Simulation summary

Within HSE06 + spin-orbit coupling, LaBi (lanthanum bismuthide) [Fm-3m] is found to have an undoped Seebeck coefficient at room temperature of -10 μV K⁻¹, an undoped Seebeck coefficient at 600 K of -18 μV K⁻¹ and an undoped Seebeck coefficient at 900 K of -21 μV K⁻¹.
Sc4C2ON [I-4m2] was studied in r2SCAN, where its average interband ε₂ between 800 and 2500 nm equals 12.
intermetallic LaAu2ZnGa2 [P-3m1] was studied in r2SCAN+SOC, where its mean density of states in a window of roughly ±0.2 eV centred on E_F equals 0.434 states/eV per atom.
Within rVV10, a two-dimensional crystal of Bi2S2Te [R-3m] (2 layers thick) is found to have a cleaving energy of 0.4 J/m².
Within r2SCAN, intermetallic La2IrPd [P2_1/m] is found to have a real relative permittivity (n² − k²) at 633 nm of 6.9 and an ε″(633 nm) of 21.
Within r2SCAN, NaTlW2O8 [P2/c] is found to have a convex hull distance ΔE_hull of 0.0 meV atom⁻¹, a cohesive energy per atom of 5.52 eV per atom, a mass per unit volume of 7.86 g/cc and a formation energy per atom including spin-orbit coupling of -2.014 eV per atom.
Within HSE06 + spin-orbit coupling, Tl2CdGeTe4 [I-42m] is found to have a Seebeck coefficient along a at zero doping and T = 300 K of 61 μV K⁻¹, a Seebeck coefficient along a at zero doping and T = 600 K of -7 μV K⁻¹, a Seebeck coefficient along a at zero doping and T = 900 K of -35 μV K⁻¹, a S_c (undoped, 300 K) of -882 μV K⁻¹, a S_c (undoped, 600 K) of -479 μV K⁻¹ and a S_c (undoped, 900 K) of -322 μV K⁻¹.
the yttrium scandium germanide YScGe2 [Pmc2_1] was studied in r2SCAN, where its ε_2 at 0.5 eV excluding the intraband (Drude) term equals 14, its ε_2 at 0.75 eV excluding the intraband (Drude) term equals 25, its ε_2 at 1 eV excluding the intraband (Drude) term equals 29, its ε_2 at 1.25 eV excluding the intraband (Drude) term equals 14, its ε_2 at 1.5 eV excluding the intraband (Drude) term equals 13 and its ε_2 at 2 eV excluding the intraband (Drude) term equals 14.
Within r2SCAN, intermetallic LaSc2Au4Al [R-3m] is found to have an ε_2 at 0.5 eV excluding the intraband (Drude) term of 71, an ε_2 at 0.75 eV excluding the intraband (Drude) term of 52, an ε_2 at 1 eV excluding the intraband (Drude) term of 50, an ε_2 at 1.25 eV excluding the intraband (Drude) term of 48, an ε_2 at 1.5 eV excluding the intraband (Drude) term of 31 and an ε_2 at 2 eV excluding the intraband (Drude) term of 12.
the thallium mercury tin telluride Tl2HgSnTe4 [I-42m] was studied in r2SCAN+rVV10 and r2SCAN, where its piezoelectric stress coefficient e_33 maximized over crystal orientation equals 0.18 C/m2, its maximum longitudinal piezoelectric strain coefficient equals 5.7 pC/N, its maximum shear piezoelectric response d_shear equals 10.2 pC/N, its hydrostatic piezoelectric strain coefficient (magnitude) equals 0.0 pC/N, its max. longitudinal piezo voltage constant g equals 20.5 mV m/N and its maximum thickness-mode electromechanical coupling coefficient k_t² equals 0.2 %.
Within r2SCAN with HSE06 band edges, the C vacancy in β-zinc oxalate is found to have a zero-phonon transition energy for hole capture by the q = -1 defect of 2.81 eV.
the neodymium magnesium nickel hydride NdMgNi4H7 [F-43m] was studied in r2SCAN, where its E_form equals -0.3 eV per atom.